Simulation summary

| compound | space group | theory | remark | result |
|---|---|---|---|---|
| Au2CuIn2 | C2/m | r2SCAN | doubtful: it relaxed to a cell whose proportions differ from the given one's by over 8% | unit cell volume (10 atoms) 187.1 Å³ |
| Hf₃Ge₂ | P4/mbm, #127 | PET-OMat-S (machine-learned potential) | - | unit cell volume (10 atoms) 189.6 Å³ |
| GaSb | - | WC | - | unit cell volume 227.3 Å³; number of atoms in the cell 8 |
| BaSrZnWO₆ | F4̄3m, #216 | r2SCAN | - | volume of the conventional unit cell (40 atoms) 520.0 Å³; volume per atom 13.00 Å³ |
| BaBe₂NiB₂O₆F₂ | P3̄, #147 | r2SCAN | - | conventional cell volume 138.8 Å³; number of formula units Z 1 |
| PuHgBi₂ | P4/mmm, #123 | r2SCAN | - | conventional cell volume (4 atoms) 111.5 Å³ |
| NiInSn | F4̄3m, #216 | RPBE | - | cell volume 250.3 Å³; number of atoms in the cell 12 |
| Ce₃Am₂O₁₀ | C2/m, #12 | r2SCAN | - | unit-cell volume (30 atoms) 398.1 Å³ |
| HfO₂ | C2/m, #12 | HSE06 | - | cell volume V 257.6 Å³; number of formula units Z 6 |
| Na₂Cd₃Cl₈ | R3̄m, #166 | r2SCAN+rVV10 | - | conventional cell volume (hexagonal axes) 985.9 Å³; number of atoms in the cell 39; volume per atom 25.28 Å³ |
| Zr₃NbRu₂ | P4/mmm, #123 | r2SCAN | - | cell volume V (Z = 1) 109.9 Å³; volume per atom 18.31 Å³ |
| TiGe | P6₃/mmc, #194 | PBE | - | unit cell volume 86.81 Å³; number of atoms in the cell 4 |
| NbSi₅C₆ | P3m1, #156 | PET-MAD-S 1.6 (machine-learned potential) | - | volume of the unit cell 131.5 Å³; number of atoms in the cell 12 |
| SrAgNbO₄ | P1, #1 | r2SCAN | - | cell volume 1120 Å³; number of atoms in the cell 77 |
| W₃Se₅Te | Cm, #8 | r2SCAN+D3(BJ) | - | unit cell volume 387.1 Å³; number of atoms in the cell 18 |
| RbInPb | P4/nmm, #129 | r2SCAN | - | conventional cell volume 224.8 Å³; number of atoms in the cell 6 |
| WMoSi4 | P21/m | SevenNet-l3i5 (machine-learned potential) | - | cell volume V 163.9 Å³; number of atoms in the cell 12; volume per atom 13.66 Å³ |
| monoclinic Rb₂KInF₆ | - | r2SCAN | - | volume of the unit cell (20 atoms) 375.2 Å³ |
| C₁₂H₁₂Cu₂N₈ | P2₁/c, #14 | r2SCAN+rVV10 | - | cell volume 680.7 Å³; number of atoms in the cell 68 |
| KBr2 | R-3m | r2SCAN | - | unit cell volume (hexagonal axes) 820.0 Å³; number of atoms in the cell 18 |
| ZnIn₂GeO₆ | R3̄, #148 | PET-OMat-S+D3(BJ) (machine-learned potential) | - | conventional cell volume (hexagonal axes, Z = 3) 339.8 Å³ |
| Ag₂SnSe₃ | Imm2, #44 | r2SCAN | - | volume of the conventional unit cell (Z = 2) 334.0 Å³; volume per atom 27.83 Å³ |
| NbTi₃Ge₄Si₄ | C2, #5 | PET-OMat-S (machine-learned potential) | - | unit cell volume (24 atoms) 366.6 Å³; volume per atom 15.28 Å³ |
| Cr₂V₇O₁₀ | P1̄, #2 | r2SCAN+U | - | volume of the unit cell 194.9 Å³; number of formula units Z 1 |